Computed values

Y<sub>6</sub>C<sub>3</sub>I<sub>2</sub> (C2/m, No. 12); r2SCAN; mean atomic volume 23.8 A^3/atom
FrAu3S2 (P-3m1); r2SCAN+rVV10; mean atomic volume 28.5 A^3/atom
HfK<sub>2</sub>PoO<sub>6</sub> (Fm-3m, No. 225); SCAN; mean atomic volume 13.7 A^3/atom
AlCu<sub>4</sub>Co<sub>2</sub> (Cm, No. 8); PBEsol; mean atomic volume 11.5 A^3/atom
ZnCu<sub>6</sub>Ni (P4/mmm, No. 123), (001) in-plane biaxial strain of +0.75%; PBEsol; mean atomic volume 11.5 A^3/atom
PtGeF<sub>6</sub> (C2/m, No. 12); r2SCAN+rVV10; mean atomic volume 12.7 A^3/atom
ordered Rb<sub>0.5</sub>Cs<sub>0.5</sub>NaSe<sub>0.5</sub>S<sub>0.5</sub> (Imm2, No. 44); rev-vdW-DF2; mean atomic volume 30.4 A^3/atom
ordered AlSnSe<sub>1.5</sub>S<sub>0.5</sub> (Fmm2, No. 42), uniaxial strain ε = -1.5% along [010]; LDA; mean atomic volume 24.0 A^3/atom
Ba<sub>2</sub>CN<sub>2</sub>F<sub>2</sub> (P-3m1, No. 164); r2SCAN; mean atomic volume 20.1 A^3/atom
VNb<sub>2</sub>B<sub>2</sub> (P4/mbm, No. 127); r2SCAN; mean atomic volume 11.8 A^3/atom
SrOs2O6 (Pmma); r2SCAN; mean atomic volume 12.8 A^3/atom
Hf<sub>3</sub>GeN (Cmcm, No. 63); PET-MAD-S 1.6 (machine-learned potential); mean atomic volume 16.1 A^3/atom
Ni<sub>4</sub>Nb (I4/m, No. 87); r2SCAN+rVV10; mean atomic volume 11.6 A^3/atom
AuLi<sub>3</sub>Se<sub>2</sub> (R-3c, No. 167); MS-B86bl; mean atomic volume 20.2 A^3/atom
Ga<sub>2</sub>NiHf<sub>6</sub> (P-62m, No. 189), uniaxial strain ε = -1.5% along [0001]; SOGGA; mean atomic volume 18.4 A^3/atom
Pb2SnS3 (Immm), +1.5% biaxial strain in the (010) plane; PET-MAD-S 1.6 (machine-learned potential); mean atomic volume 26.8 A^3/atom